DFT results

crystal	symmetry	functional	spin contribution to the magnetization [T]
CuFe8	I4/mmm	r²SCAN with spin–orbit coupling	2.37
GaMnFe2	Immm	r²SCAN with spin–orbit coupling	1.92
PtNi4Sc	F-43m	r²SCAN with spin–orbit coupling	0.29
IrNi5	C2/m	r²SCAN with spin–orbit coupling	0.84
Ga2ZnRh4Ni	P4/mmm	r²SCAN with spin–orbit coupling	0.25
InZn2Ni8	C2/m	r²SCAN with spin–orbit coupling	0.23
IrRhNiV	Pmmm	r²SCAN with spin–orbit coupling	0.14
Bi3Mn2	R-3c	r²SCAN with spin–orbit coupling	0.61